rhombohedral CaCd₃C₄O₁₂ in #155 was studied in r²SCAN shifted to the HSE06 gap, where its zero-frequency electronic refractive index equals 1.69, its electronic dielectric constant equals 2.87, its refractive index at 589 nm equals 1.71, its optical anisotropy Δn in the long-wavelength limit equals 0.177, its refractive-index anisotropy at 589 nm equals 0.187 and its νd equals 55.
Electrons in GaTaO4 in I41md was studied in HSE06 with spin–orbit coupling, where its Seebeck coefficient at 600 K and a carrier concentration of 1e+18 cm⁻³ equals -588 uV/K, its Seebeck coefficient at 600 K and a carrier concentration of 1e+19 cm⁻³ equals -391 uV/K, its Seebeck coefficient at 600 K and a carrier concentration of 1e+20 cm⁻³ equals -201 uV/K and its Seebeck coefficient at 600 K and a carrier concentration of 1e+21 cm⁻³ equals -64 uV/K.
Within r2SCAN meta-GGA, monoclinic Pt₂Pd₆Mo in #12 is found to have a stiffness coefficient c44 of 107 GPa, a stiffness coefficient c55 of 101 GPa, a stiffness coefficient c66 of 111 GPa, a stiffness coefficient c15 of -4.1 GPa, a stiffness coefficient c25 of 2.5 GPa and a stiffness coefficient c35 of -1.6 GPa.
orthorhombic Pb₄CaS₅ in #71 was studied in r²SCAN+rVV10 shifted to the HSE06 gap, where its calculated absorption onset energy minus bandgap equals 0.30 eV, its direct absorption onset at α = 10 μm⁻¹ equals 2.27 eV, its 589 nm absorption coefficient due to k-conserving transitions equals 7.0 per μm and its ideal solar cell efficiency η (thickness L = 0.5 μm, direct absorption) equals 25.2 %.
Within r2SCAN meta-GGA, the In 3d core level of SrIn2O4 in Pnma (reference: indium, in space group 139) is found to have a binding energy EB (E_VBM = 0) of 442.36 eV, a core-level shift of -1.54 eV, an initial-state contribution to the core-level shift of -3.22 eV and a screening contribution to the core-level shift of 1.68 eV.
hexagonal InSrAsO in #186 was studied in r2SCAN meta-GGA, where its O c-axis RMS displacement at 298 K equals 0.099 Å and its root-mean-square displacement of oxygen perpendicular to the c axis at 298 K equals 0.107 Å.
Within r²SCAN+D3(BJ)-ATM, orthorhombic ordered Mg₀.₅Zn₀.₅O in #21 is found to have a calculated maximum bandgap in the neighbourhood of the Fermi energy of 2.577 eV and a calculated ε(lowest unoccupied) − ε(highest occupied) of 2.577 eV. Experiment gives Mg0.5Zn0.5O (alloy) a band gap of 4.5 eV (film, metastable solid solution).
Within MACE-MPA-0 (machine-learned potential), RuCo6Ag3 in P3m1 (+2.4% uniaxial strain along [1-100]) is found to have a volume of 13.7 Å³/atom.
rhombohedral Pt₂KSe₃ in #166 was studied in HSE06 with spin–orbit coupling, where its intrinsic S at T = 900 K (DOS scattering model) equals -781 uV/K.
Within r2SCAN meta-GGA, hexagonal Au₅K in #191 is found to have an abs. cross section per particle volume (small sphere in water, 400–700 nm) of 21 μm²/μm³ and an abs. cross section per particle volume (small sphere in water, 700–1350 nm) of 11 μm²/μm³.
trigonal Sr₂BaH₆ in #164 was studied in HSE06+D3, where its volume equals 17.3 Å³/atom.
Within DFT (PBEsol), cubic TaFeF₆ in #225 is found to have a lowest optical-branch frequency at the BZ center (negative for an imaginary mode) of 39.45 cm-1.
Within optB88-vdW, tetragonal Ti₂HfC₂N in #107 (remark: doubtful: it includes the strain energy of another functional's geometry) is found to have a ΔEf of -1.37 eV/atom.
trigonal Ba₃P₂ in #164 was studied in HSE06 hybrid DFT, where its calculated band gap Eg equals 0.82 eV.
Within r²SCAN+U, tetragonal CrZnMg₆O₈ in #123 is found to have a CIELAB lightness of 27, an a* value of 0.00, a CIE b* of -7 and a CIE 1976 a,b chroma of 7.
Within HSE06 with spin–orbit coupling, conduction electrons in monoclinic MgAg₂CaF₆ in #14 is found to have a Seebeck coefficient at 300 K and a carrier concentration of 1e+18 cm⁻³ of -410 uV/K, a Seebeck coefficient at 300 K and a carrier concentration of 1e+19 cm⁻³ of -219 uV/K and a Seebeck coefficient at 300 K and a carrier concentration of 1e+20 cm⁻³ of -71 uV/K.
Within DFT (PBEsol), rhombohedral NiCaF₆ in #148 (uniaxial ε_[11̄00] = +4.5%, ε⊥ = 0) is found to have a calculated band gap Eg of 1.56 eV.
Within r²SCAN+rVV10 with HSE06 band edges, a missing H atom in triclinic C₁₈H₁₅CrNO₃ in #2 (2i site, fractional coordinates 0.18, 0.81, 0.85, in equilibrium with the competing phases the host would decompose into) (remark: further charges may be stable) is found to have a midgap formation energy of 2.09 eV.
SrSn3Br8 in R-3m was studied in r²SCAN+rVV10, where its calculated smallest valence-to-conduction band separation at the same k-point equals 2.65 eV and its calculated band gap in the presence of spin-orbit coupling equals 2.37 eV.
La on the Sr site in orthorhombic Sr₂BaO₃ in #71 (in the growth limit that most favours this defect) was studied in r²SCAN with HSE06 band edges, where its energy of formation for net charge +1 with the electron chemical potential at the VBM equals -3.41 eV and its energy of formation for net charge 0 with the electron chemical potential at the VBM equals 0.50 eV.
Within BEEF-vdW, cubic Ga₄Co₄Fe₄NbTa₃ in #215 (P = 6 GPa) is found to have a DOS within ~0.4 eV of EF of 0.553 states/eV per atom, a DOS spin polarization near EF of 64.31 % and a largest atomic spin magnetic moment of 0.581 μB.
Within r2SCAN meta-GGA, tetragonal Ag₂La₂O₂SeS in #99 is found to have a stiffness coefficient c11 of 152 GPa, a stiffness coefficient c12 of 53.7 GPa, a stiffness coefficient c13 of 52.2 GPa, a stiffness coefficient c33 of 92.0 GPa, a stiffness coefficient c44 of 32.0 GPa and a stiffness coefficient c66 of 47.7 GPa.
Conduction electrons in monoclinic ordered Mg₀.₇₅Zn₀.₂₅O in #8 was studied in HSE06 with spin–orbit coupling, where its peak thermoelectric power factor per relaxation time at 300 K equals 2.4 ×10¹⁰ W/(m K² s), its peak thermoelectric power factor per relaxation time at 600 K equals 6.7 ×10¹⁰ W/(m K² s) and its peak thermoelectric power factor per relaxation time at 900 K equals 12 ×10¹⁰ W/(m K² s).
monoclinic Zr₃ScC₃Br₂ in #10 was studied in DFT (PBEsol), where its ρ equals 5.69 g/cc, its decomposition energy ΔEd (compound minus competing phases) equals -4 meV atom⁻¹ and its density of states at the Fermi level equals 0.11 per eV per atom.
Within PET-OMat-S (machine-learned potential), monoclinic Ag₂NaKC₄N₄ in #10 (P = 8 GPa) is found to have a lowest optical-branch frequency at the BZ center (negative for an imaginary mode) of 30.48 cm-1.
orthorhombic Zn₂Au₃ in #71 (at the lattice parameters of Au₃Cu₂) was studied in SevenNet-0 (machine-learned potential) (remark: doubtful: it relaxed to a cell whose proportions differ from the given one's by over 8%), where its lowest optical-branch frequency at the BZ center (negative for an imaginary mode) equals 31.61 cm-1.
Li2PbSnS2Se2 in C2 was studied in DFT-LDA, where its calculated band gap Eg equals 1.68 eV.
Within r²SCAN+rVV10, tetragonal BaSeS₂ in #113 is found to have an average vibrational frequency of the barium atoms of 83 cm-1, an average vibrational frequency of the selenium atoms of 147 cm-1 and an average vibrational frequency of the sulfur atoms of 215 cm-1.
monoclinic PuSc₂Li₃Se₆ in #12 was studied in HSE06 hybrid DFT, where its calculated band gap Eg equals 1.99 eV.
tetragonal Ga₂Co₂SrB in #123 was studied in r2SCAN meta-GGA, where its interband ε2 at 0.5 eV equals 37, its interband ε2 at 0.75 eV equals 29, its interband ε2 at 1 eV equals 33, its interband ε2 at 1.25 eV equals 15, its interband ε2 at 1.5 eV equals 11 and its interband ε2 at 2 eV equals 9.9.
Within r²SCAN+rVV10, tetragonal ordered SnTe₀.₈Se₀.₂ in #139 is found to have a ΔEf of -0.30 eV/atom.
the GaAs(100)/BaZnOS(010) heterojunction was studied in r²SCAN+rVV10 with HSE06 band edges, where its hole barrier from GaAs into BaZnOS equals 1.94 eV and its electron barrier from BaZnOS into GaAs equals -0.134 eV.